Computed values

With r2SCAN+rVV10, we obtain for Sb8S3 [R-3m] an elastic shear modulus of 23.6 GPa, an E-modulus of 58.8 GPa, a negative ratio of transverse to axial strain of 0.24, a volumetric mass density of 5.80 g/cc, a bulk modulus of 31.2 GPa and a universal elastic anisotropy index of 3.1.

Calculations on TiIrPd [Cmcm] with r²SCAN yield an elastic shear modulus of 79.1 GPa, an E-modulus of 213 GPa, a negative ratio of transverse to axial strain of 0.35, a volumetric mass density of 13 g/cc, a bulk modulus of 232 GPa and a universal elastic anisotropy index of 1.0.

With r²SCAN, we obtain for MgIrSn4 [I4/mcm] an elastic shear modulus of 17.4 GPa, an E-modulus of 48.4 GPa, a negative ratio of transverse to axial strain of 0.39, a volumetric mass density of 8.56 g/cc, a bulk modulus of 72.8 GPa and a universal elastic anisotropy index of 16.

With r²SCAN, we obtain for Ba4Ge5Si2 [P2/m] an elastic shear modulus of 30.0 GPa, an E-modulus of 73.4 GPa, a negative ratio of transverse to axial strain of 0.22, a volumetric mass density of 5.17 g/cc, a bulk modulus of 43.5 GPa and a universal elastic anisotropy index of 0.14.

With r2SCAN+rVV10, we obtain for BaSeS2 [P-42_1m] an elastic shear modulus of 28 GPa and an E-modulus of 68 GPa.

With r²SCAN, we obtain for Ca2Rh3Ga [R-3m] an elastic shear modulus of 48 GPa and an E-modulus of 127 GPa.

Calculations on EuBN2 [R-3c] with r²SCAN yield an elastic shear modulus of 58.1 GPa, an E-modulus of 152 GPa, a negative ratio of transverse to axial strain of 0.31, a volumetric mass density of 6.66 g/cc, a bulk modulus of 119 GPa and a universal elastic anisotropy index of 1.4. Measurements on EuBN2 (R-3c) find a density of 6.79 g/cm³ (trigonal, X-ray density).

With r²SCAN, we obtain for Nb2Mn3Fe [C2] an elastic shear modulus of 89.6 GPa, an E-modulus of 217 GPa, a negative ratio of transverse to axial strain of 0.21, a volumetric mass density of 7.91 g/cc, a bulk modulus of 127 GPa and a universal elastic anisotropy index of 0.08.

Calculations on Tl4CdI6 [P4/mnc] with r2SCAN+rVV10 yield an elastic shear modulus of 10.4 GPa, an E-modulus of 26.4 GPa, a negative ratio of transverse to axial strain of 0.27, a volumetric mass density of 6.99 g/cc, a bulk modulus of 19.2 GPa and a universal elastic anisotropy index of 0.36.

Calculations on Sc2ZrAlC [P4/mmm] with r²SCAN yield an elastic shear modulus of 96.1 GPa, an E-modulus of 227 GPa, a negative ratio of transverse to axial strain of 0.18, a volumetric mass density of 4.02 g/cc, a bulk modulus of 118 GPa and a universal elastic anisotropy index of 0.09.

Calculations on Ti6NbSn [Amm2] with r²SCAN yield an elastic shear modulus of 43.0 GPa, an E-modulus of 115 GPa, a negative ratio of transverse to axial strain of 0.33, a volumetric mass density of 5.81 g/cc, a bulk modulus of 113 GPa and a universal elastic anisotropy index of 1.8.

With r²SCAN, we obtain for WPt6Ag [P4/mmm] an elastic shear modulus of 87.1 GPa, an E-modulus of 234 GPa, a negative ratio of transverse to axial strain of 0.34, a volumetric mass density of 19.7 g/cc, a bulk modulus of 251 GPa and a universal elastic anisotropy index of 0.34.

With r²SCAN, we obtain for Ti4VN4 [I4/m] an elastic shear modulus of 155 GPa, an E-modulus of 378 GPa, a negative ratio of transverse to axial strain of 0.22, a volumetric mass density of 5.35 g/cc, a bulk modulus of 224 GPa and a universal elastic anisotropy index of 0.05.

Calculations on La6BO6N3 [Cmc2_1] with r²SCAN yield an elastic shear modulus of 57 GPa and an E-modulus of 150 GPa.

Calculations on Hf6FeCo [Amm2] with r²SCAN yield an elastic shear modulus of 42.8 GPa, an E-modulus of 115 GPa, a negative ratio of transverse to axial strain of 0.34, a volumetric mass density of 12.8 g/cc, a bulk modulus of 116 GPa and a universal elastic anisotropy index of 0.91.

With r²SCAN, we obtain for Zr3PN6 [Cmc2_1] an elastic shear modulus of 96.1 GPa, an E-modulus of 250 GPa, a negative ratio of transverse to axial strain of 0.30, a volumetric mass density of 5.56 g/cc, a bulk modulus of 207 GPa and a universal elastic anisotropy index of 0.61.

Calculations on Ga2Te5 [Cmc2_1] with r2SCAN+rVV10 yield an elastic shear modulus of 13 GPa and an E-modulus of 31 GPa.

Calculations on laihunite (Fe3Si2O8) with r2SCAN+U yield an elastic shear modulus of 68 GPa and an E-modulus of 175 GPa.

With r²SCAN, we obtain for MnNiRhSn [I-4m2] an elastic shear modulus of 58.2 GPa, an E-modulus of 156 GPa, a negative ratio of transverse to axial strain of 0.34, a volumetric mass density of 9.54 g/cc, a bulk modulus of 162 GPa and a universal elastic anisotropy index of 2.3.

Calculations on La2YCu2 [P4/mbm] with r²SCAN yield an elastic shear modulus of 10.4 GPa, an E-modulus of 29.1 GPa, a negative ratio of transverse to axial strain of 0.40, a volumetric mass density of 6.29 g/cc, a bulk modulus of 50.4 GPa and a universal elastic anisotropy index of 5.1.

Calculations on Bi4MgO8 [P-1] with r²SCAN yield an elastic shear modulus of 43.0 GPa, an E-modulus of 111 GPa, a negative ratio of transverse to axial strain of 0.29, a volumetric mass density of 8.29 g/cc, a bulk modulus of 78.1 GPa and a universal elastic anisotropy index of 0.95.

With r²SCAN, we obtain for wurtzstannite Cu2HgGeS4 an elastic shear modulus of 29.3 GPa, an E-modulus of 77.8 GPa, a negative ratio of transverse to axial strain of 0.33, a volumetric mass density of 5.51 g/cc, a bulk modulus of 75.3 GPa and a universal elastic anisotropy index of 0.29. When it is measured, the density is 5.526 g/cm³ (wurtz-stannite, 300 K, X-ray).

With r²SCAN, we obtain for VCrFeAl [F-43m] an elastic shear modulus of 104 GPa, an E-modulus of 257 GPa, a negative ratio of transverse to axial strain of 0.24, a volumetric mass density of 6.20 g/cc, a bulk modulus of 162 GPa and a universal elastic anisotropy index of 0.30.

With r²SCAN, we obtain for Ti5NbO12 [C2/m] an elastic shear modulus of 112 GPa and an E-modulus of 288 GPa.